Computed values

1. rhombohedral Sc₃CrO₆ [R3̄]: RPBE highest phonon at Γ with LO-TO splitting 677 cm⁻¹
2. orthorhombic KV₄O₁₀ [Cmcm]: vdW-DF-cx (remark: the same as without the splitting, since it is a metal in vdW-DF-cx) highest phonon at Γ with LO-TO splitting 1051 cm⁻¹
3. ferroelectric NaNO₂: HSE06+D3 highest phonon at Γ with LO-TO splitting 1486 cm⁻¹
4. delafossite CuGaO₂: RPBE highest phonon at Γ with LO-TO splitting 683 cm⁻¹